According to r2SCAN meta-GGA, Cd2 Dy1 in No. 191 has a unit-cell volume of 72.00 Å³ and a number of atoms in the cell of 3.

According to MACE-MPA-0 (machine-learned potential), Ge2 Ni2 Si2 Ti1 V1 in No. 69 (remark: doubtful: it relaxed to a cell whose proportions differ from the given one's by over 8%) has a volume of the unit cell (32 atoms) of 416.6 Å³.

At the rVV10 level, Al1 Ir4 Mn2 Tl1 in No. 123 (remark: not the ground state) shows a unit cell volume of 122.0 Å³, a number of atoms in the cell of 8 and a volume per atom of 15.25 Å³.

According to DFT (PBEsol), AuIn2 in C2/m has a unit-cell volume of 132.3 Å³ and a number of atoms in the cell of 6.

At the GFN1-xTB (tight binding) level, Al4 As2 Ga3 P5 in No. 160 shows a unit cell volume (hexagonal axes) of 928.2 Å³ and a number of formula units Z of 3.

At the r2SCAN+rVV10 level, Nb3 S4 in No. 148 shows a conventional cell volume (hexagonal axes, 42 atoms) of 890.8 Å³.

At the MACE-MPA-0 (machine-learned potential) level, Ge1 O4 Pb2 in No. 26 (remark: doubtful: it relaxed to a cell whose proportions differ from the given one's by over 8%) shows a unit cell volume of 517.0 Å³ and a number of formula units Z of 4.

According to r2SCAN+rVV10, C11H16N4O in P-1 has a volume of the unit cell of 515.8 Å³ and a number of formula units Z of 2.

According to rSCAN, Ca1 O4 Sr3 in No. 221 has a volume of the unit cell of 131.2 Å³, a number of formula units Z of 1 and a volume per atom of 16.41 Å³.

At the MS0 level, Cs1 F6 Os1 in No. 148 shows a volume of the conventional unit cell (hexagonal axes, Z = 3) of 433.9 Å³.

According to r2SCAN meta-GGA, HfTaGaC in P-3m1 has a unit cell volume (Z = 2) of 121.1 Å³.

According to DFT (PBEsol), stannite-type Cu2ZnGeS4 has a cell volume (Z = 2) of 290.8 Å³.

At the DFT (PBEsol) level, Ag1 Ga1 La4 O8 in No. 12 shows a unit cell volume of 408.3 Å³ and a number of formula units Z of 2.

At the DFT (PBEsol) level, As2 Ba1 Ca1 Cu2 in No. 164 shows a conventional cell volume (6 atoms) of 130.7 Å³.

According to HSE06 hybrid DFT, stannite Cu2ZnGeSe4 has a volume of the conventional unit cell (16 atoms) of 353.8 Å³.

According to PET-OMat-S (machine-learned potential), Hf3 O1 Pd1 in No. 63 has a conventional cell volume of 332.3 Å³, a number of formula units Z of 4 and a volume per atom of 16.62 Å³.

According to vdW-DF2, α-Na2IrO3 has a cell volume of 291.1 Å³, a number of formula units Z of 4 and a volume per atom of 12.13 Å³.

According to r2SCAN meta-GGA, N1 Nb1 O3 Zr1 in No. 4 has a volume of the conventional unit cell (Z = 2) of 136.1 Å³ and a volume per atom of 11.34 Å³.

According to RPBE, cubic CaTiO3 has a cell volume of 60.05 Å³, a number of formula units Z of 1 and a volume per atom of 12.01 Å³.

According to r2SCAN meta-GGA, O1 Zr2 in No. 149 has a unit cell volume (Z = 6) of 288.4 Å³ and a volume per atom of 16.02 Å³.

According to r2SCAN-L, B2 NiAl has a cell volume V of 23.64 Å³, a number of atoms in the cell of 2 and a volume per atom of 11.82 Å³.

At the PBE+D3(BJ) level, CdI2O6 in P212121 shows a unit cell volume of 567.8 Å³ and a number of formula units Z of 4.

According to SCAN+rVV10, Ag1 S1 Sb1 in No. 12 has a unit-cell volume of 283.5 Å³ and a number of formula units Z of 4.

At the HSE06 hybrid DFT level, Ga1 N5 Sr6 in No. 193 shows a unit cell volume of 498.5 Å³ and a number of atoms in the cell of 24.